Calculated properties

Sr₄PbTeSe₄ [I4/m, tetragonal] / r2SCAN+rVV10 / calculated smallest valence-to-conduction band gap at the same k-point: 2.172 eV
CdIn₄P₄S [R3m, rhombohedral] / r²SCAN / r2SCAN high-frequency relative permittivity: 8.84
K3Pm2DyS6 [C2/m] / r2SCAN+rVV10 / formation enthalpy: -2.2 eV/atom
Nb₆InBi [Pm-3, cubic] / r2SCAN+rVV10 / formation enthalpy: -0.1 eV/atom
InF₃ [Cmcm, orthorhombic] / r²SCAN / ΔE(VB1–VB2): 0.00 eV
hexagonal Ce₃Al / r²SCAN / hyperbolic bandwidth: 0.00 eV / absorptive part ε_2 of the interband dielectric function averaged from 800 to 2500 nm: 55
La₂Pd₃AgGe₄ [P-4m2, tetragonal] / r²SCAN / Im ε_inter at ħω = 3 eV: 7.8 / Im ε_inter at ħω = 5 eV: 7.3
PrPd₂Si₂(1 0 0) slab [I4/mmm, tetragonal], film thickness 4.1 Å / PBEsol+SOC (remark: not the ground state) / work function φ: 4.1 eV
Y₄PSe₂ [R-3m, rhombohedral] / r2SCAN+rVV10 / density of states at the Fermi level: 0.38 per eV per atom
Ba₂AgIn₂ [C2/m, monoclinic] / r²SCAN / elastic stiffness constant C44: 17.9 GPa / elastic stiffness constant C55: 12.2 GPa / elastic stiffness constant C66: 23.9 GPa / elastic stiffness constant C15: 1.2 GPa / elastic stiffness constant C25: 3.3 GPa / elastic stiffness constant C35: -6.5 GPa
LaAgIn [P-6m2, hexagonal] / r²SCAN / reflectance at a wavelength of 450 nm: 42 % / reflectance at a wavelength of 550 nm: 59 % / reflectance at a wavelength of 633 nm: 60 % / reflectance at a wavelength of 650 nm: 59 %
Ca₃Ga₂Sn₂SiO₁₂ [I4₁/acd, tetragonal], temp. 600 K / r²SCAN / median free path of the heat carriers: 25 nm / median v_g of heat-carrying phonons: 3.5 km s⁻¹ / κ-weighted median phonon relaxation time: 5.9 ps
Sc₅InGa₃ [P6₃/mcm, hexagonal] / r²SCAN / Ga 4s orbital occupancy per atom: 1.3 / centroid of the occupied Ga 4s PDOS (E_F = 0): -6.37 eV / Ga 4p orbital occupancy per atom: 2.6 / centroid of the occupied Ga 4p PDOS (E_F = 0): -1.99 eV
CsCl-type LuIr / GGA-PBEsol / site-resolved spin magnetic moment of Ir: 0.00 Bohr magnetons
Hg₂Co₂O₂(SO₄)₂·H₂O [Pbcm, orthorhombic] / HSE / calculated energy band gap: 3.3 eV
Sr₂Au₃Al₆ [P-62m, hexagonal] / r²SCAN / plasma energy ħω_p: 3.77 eV / Fermi velocity v_F (rms): 5.64 ×10⁵ m/s / product of electrical resistivity ρ and carrier mean free path λ: 21.2 ×10⁻¹⁶ Ω m² / minimum plasma energy ħω_p: 3.20 eV / largest intraband plasma frequency: 4.71 eV / ρλ along the most favorable axis: 12.7 ×10⁻¹⁶ Ω m²